Calculated properties

compound  space group  method  result
Na2C2O4  Immm, no. 71  PBE0  volume of the conventional unit cell (Z = 2) 196.8 Å³
Fr4CoO4  C2/m  r2SCAN+U+rVV10  volume of the conventional unit cell (18 atoms) 439.7 Å³; volume per atom 24.43 Å³
CsAuCl3  P42/n, no. 86  r2SCAN+rVV10  volume of the conventional unit cell (20 atoms) 682.8 Å³; volume per atom 34.14 Å³
Li2CdSb  Fm-3m, no. 225  r²SCAN  volume of the conventional unit cell 309.8 Å³; number of atoms in the cell 16
Sr24Ca7NiO32  R3m, no. 160  PBE0  volume of the conventional unit cell (hexagonal axes, Z = 3) 3149 Å³
ScIn3O6  Cm, no. 8  SCAN  volume of the conventional unit cell 257.4 Å³; number of atoms in the cell 20; volume per atom 12.87 Å³
HfTi2N2  Immm, no. 71  vdW-DF3-opt1  volume of the conventional unit cell (Z = 2) 121.4 Å³; volume per atom 12.14 Å³
ordered Cd0.5Zn0.5WO4  P2, no. 3  PET-MAD-S 1.6 (machine-learned potential)  volume of the conventional unit cell 141.0 Å³; number of atoms in the cell 12
RhGa2Al  P42/mnm  r²SCAN  volume of the conventional unit cell 273.8 Å³; number of atoms in the cell 16; volume per atom 17.11 Å³
CdHfO3  Cmcm  PBEsol  volume of the conventional unit cell (Z = 4) 242.8 Å³
H4MnAs3NS6  R3, no. 146  r²SCAN  volume of the conventional unit cell (hexagonal axes, Z = 3) 825.6 Å³; volume per atom 18.35 Å³
ordered HgS0.375Se0.625  R3m, no. 160  HSE06  volume of the conventional unit cell (hexagonal axes) 1350 Å³; number of atoms in the cell 48
Tl2CuNbSe4  C2  HSE06  volume of the conventional unit cell 476.0 Å³; number of formula units Z 2
LuYZr2N4  P4/mmm, no. 123  r²SCAN  volume of the conventional unit cell (8 atoms) 102.9 Å³
TbVO4  I41/amd  PBEsol, at 300 K with vibrations, on the crystal relaxed again in that  volume of the conventional unit cell (24 atoms) 320.9 Å³
In2AsAlSb4  Pm, no. 6  LDA  volume of the conventional unit cell 253.4 Å³; number of atoms in the cell 8
SrI2  P63/mmc  WC  volume of the conventional unit cell 218.2 Å³; number of atoms in the cell 6; volume per atom 36.37 Å³
A15 V3Ir  -  vdW-DF2  volume of the conventional unit cell 115.7 Å³; number of formula units Z 2
Sc4SbTe3  Cmmm  SevenNet-l3i5 (machine-learned potential)  volume of the conventional unit cell (16 atoms) 408.2 Å³
Zr2SnN  R-3m, no. 166  HSE06  volume of the conventional unit cell (hexagonal axes, 12 atoms) 207.2 Å³
LaScO2S  Cmcm  r²SCAN  volume of the conventional unit cell 345.8 Å³; number of formula units Z 4
MgLu2O4  I4/mmm, no. 139  PBE  volume of the conventional unit cell (Z = 2) 162.6 Å³; volume per atom 11.62 Å³
YNiAl3  Pnma, no. 62  PBEsol  volume of the conventional unit cell 342.5 Å³; number of formula units Z 4
NaNbO2  P63/mmc, no. 194  SevenNet-0 (machine-learned potential)  volume of the conventional unit cell (Z = 2) 90.23 Å³